Q: What does PBE+D2 give for β-quartz silicon dioxide?
A: The unit-cell volume is 124.7 Å³ and the number of atoms in the cell is 9.

Q: What does PET-OMat-S (machine-learned potential) give for ScCo2Al [Fm-3m]?
A: The unit-cell volume is 212.5 Å³, the number of formula units Z is 4 and the volume per atom is 13.28 Å³.

Task: estimate the GGA-PBEsol result for SrCuF4 [I4/mcm].
Answer: unit-cell volume (24 atoms) 337.0 Å³ and volume per atom 14.04 Å³

Task: estimate the r2SCAN meta-GGA result for Mn12Ge2SnSi [Fm-3].
Answer: unit-cell volume 975.1 Å³ and number of atoms in the cell 64

Q: What does r2SCAN meta-GGA give for Sc3GaN [Pm-3m, no. 221]?
A: The unit-cell volume (5 atoms) is 83.40 Å³ and the volume per atom is 16.68 Å³.

Q: What does r2SCAN meta-GGA give for Mo2Cr3B4 [P2_1/c, no. 14]?
A: The unit-cell volume is 171.4 Å³ and the number of atoms in the cell is 18.

Q: What does r2SCAN meta-GGA give for Cs2Fe4SbP3 [Amm2, no. 38]?
A: The unit-cell volume is 443.3 Å³ and the number of formula units Z is 2.

Q: What does r2SCAN+rVV10 give for Nb5Sb4 [I4/m, no. 87]?
A: The unit-cell volume (Z = 2) is 381.2 Å³.

Q: What does r2SCAN+D4 give for bismuth zinc titanate [Cm, no. 8]?
A: The unit-cell volume (Z = 2) is 273.0 Å³ and the volume per atom is 13.65 Å³.

Task: estimate the r2SCAN meta-GGA result for NiCo3Al2 [P4/mmm] (remark: doubtful).
Answer: unit-cell volume (6 atoms) 67.62 Å³ and volume per atom 11.27 Å³

Q: What does r2SCAN meta-GGA give for SrCaCuO3 [C2/m]?
A: The unit-cell volume (Z = 4) is 322.1 Å³.

Q: What does r2SCAN meta-GGA give for RbHgScSe3 [Cmcm, no. 63]?
A: The unit-cell volume (24 atoms) is 681.8 Å³.

Q: What does GGA-PBEsol give for lanthanum zirconium oxide [P2_1, no. 4]?
A: The unit-cell volume (Z = 4) is 621.1 Å³ and the volume per atom is 14.11 Å³.

Task: estimate the HSE06 hybrid DFT result for SrSnP2O8 [C2/m, no. 12].
Answer: unit-cell volume 323.6 Å³, number of formula units Z 2 and volume per atom 13.49 Å³

Task: estimate the GGA-PBE result for HgSnCO [R3m, no. 160].
Answer: unit-cell volume (hexagonal axes, 12 atoms) 206.3 Å³

Q: What does PET-OMAD-S (machine-learned potential) give for Ga2PN [P3m1]?
A: The unit-cell volume is 61.97 Å³, the number of formula units Z is 1 and the volume per atom is 15.49 Å³.

Task: estimate the GGA-PBE result for VW4Si10 [I4/mmm].
Answer: unit-cell volume (Z = 2) 404.8 Å³

Task: estimate the MS2 result for monoclinic Berthollet's salt [P2_1/m, no. 11].
Answer: unit-cell volume (10 atoms) 175.0 Å³

Task: estimate the r2SCAN+rVV10 result for ordered Cs0.375Rb0.625H [R-3m, no. 166].
Answer: unit-cell volume (hexagonal axes, 48 atoms) 1347 Å³ and volume per atom 28.07 Å³

Q: What does r2SCAN meta-GGA give for GdZr6NbO16 [P1, no. 1]?
A: The unit-cell volume (Z = 1) is 286.8 Å³ and the volume per atom is 11.95 Å³.

Task: estimate the HSE12s result for CaAu2Si [R-3m, no. 166].
Answer: unit-cell volume (hexagonal axes, 12 atoms) 255.9 Å³

Q: What does r2SCAN meta-GGA give for GaIrO4 [I41md]?
A: The unit-cell volume (24 atoms) is 248.2 Å³.

Task: estimate the r2SCAN meta-GGA result for Ba3AsAt3 [Pmmm, no. 47].
Answer: unit-cell volume (7 atoms) 340.2 Å³

Q: What does r2SCAN+rVV10 give for Ba2LaBiO6 [C2/m]?
A: The unit-cell volume is 337.2 Å³ and the number of formula units Z is 2.